Task: estimate the r2SCAN+rVV10 result for YAsS3 (space group Ama2) (300 K).
Answer: third-order force as a percentage of the second-order force for classical thermal displacements 19, percent of heat-carrying phonon scattering due to four-phonon processes 16 and percentage of κ_lat carried by phonon coherences 15

Task: estimate the r2SCAN+rVV10 result for Mg4MnTe4S (space group I-4) (300 K).
Answer: third-order force as a percentage of the second-order force for classical thermal displacements 23, percent of heat-carrying phonon scattering due to four-phonon processes 16 and percentage of κ_lat carried by phonon coherences 1

Q: What does r2SCAN+U give for FePdPt2O6 (space group Cmmm) (600 K)?
A: The third-order force as a percentage of the second-order force for classical thermal displacements is 17, the percent of heat-carrying phonon scattering due to four-phonon processes is 12 and the percentage of κ_lat carried by phonon coherences is 2.

Q: What does DFT-r2SCAN give for Na2CoSe2 (space group Ibam) (at 300 K)?
A: The third-order force as a percentage of the second-order force for classical thermal displacements is 27, the percent of heat-carrying phonon scattering due to four-phonon processes is 17 and the percentage of κ_lat carried by phonon coherences is 10.

Task: estimate the r2SCAN+U result for johannsenite (CaMnSi2O6) (300 K).
Answer: third-order force as a percentage of the second-order force for classical thermal displacements 14, percent of heat-carrying phonon scattering due to four-phonon processes 10 and percentage of κ_lat carried by phonon coherences 10

Q: What does r2SCAN+U give for ZnMn2GaO6 (space group P1) (600 K)?
A: The third-order force as a percentage of the second-order force for classical thermal displacements is 21, the percent of heat-carrying phonon scattering due to four-phonon processes is 11 and the percentage of κ_lat carried by phonon coherences is 15.

Task: estimate the DFT-r2SCAN result for Ba2CuTeO6 (space group P-1) (300 K).
Answer: third-order force as a percentage of the second-order force for classical thermal displacements 16, percent of heat-carrying phonon scattering due to four-phonon processes 18 and percentage of κ_lat carried by phonon coherences 24

Task: estimate the r2SCAN+rVV10 result for YAgTe2 (space group P-421m) (at 300 K).
Answer: third-order force as a percentage of the second-order force for classical thermal displacements 23, percent of heat-carrying phonon scattering due to four-phonon processes 13 and percentage of κ_lat carried by phonon coherences 15

Q: What does r2SCAN+U give for MgMn2V2O8 (space group Amm2) (300 K)?
A: The third-order force as a percentage of the second-order force for classical thermal displacements is 15, the percent of heat-carrying phonon scattering due to four-phonon processes is 10 and the percentage of κ_lat carried by phonon coherences is 13.

Task: estimate the r2SCAN+rVV10 result for Ba2Hf3S8 (space group C2/m) (at 300 K).
Answer: third-order force as a percentage of the second-order force for classical thermal displacements 18, percent of heat-carrying phonon scattering due to four-phonon processes 5 and percentage of κ_lat carried by phonon coherences 5

Q: What does r2SCAN+U give for Ba2CoF6 (space group Cmce) (300 K)?
A: The third-order force as a percentage of the second-order force for classical thermal displacements is 26, the percent of heat-carrying phonon scattering due to four-phonon processes is 6 and the percentage of κ_lat carried by phonon coherences is 14.

Q: What does r2SCAN+U give for ZnNiGeO4 (space group P4122) (300 K)?
A: The third-order force as a percentage of the second-order force for classical thermal displacements is 14, the percent of heat-carrying phonon scattering due to four-phonon processes is 3 and the percentage of κ_lat carried by phonon coherences is 2.

Q: What does DFT-r2SCAN give for Cs3B6H12Se4Br (space group P63mc) (300 K)?
A: The third-order force as a percentage of the second-order force for classical thermal displacements is 17.

Q: What does r2SCAN+rVV10 give for AgIn2AsTe2 (space group I-4m2) (300 K)?
A: The third-order force as a percentage of the second-order force for classical thermal displacements is 22, the percent of heat-carrying phonon scattering due to four-phonon processes is 29 and the percentage of κ_lat carried by phonon coherences is 4.

Task: estimate the DFT-r2SCAN result for TaMnFeSn (space group F-43m) (300 K).
Answer: third-order force as a percentage of the second-order force for classical thermal displacements 13, percent of heat-carrying phonon scattering due to four-phonon processes 4 and percentage of κ_lat carried by phonon coherences 1

Task: estimate the r2SCAN+rVV10 result for In2GeSe (space group I-42d) (at 300 K).
Answer: third-order force as a percentage of the second-order force for classical thermal displacements 20, percent of heat-carrying phonon scattering due to four-phonon processes 18 and percentage of κ_lat carried by phonon coherences 2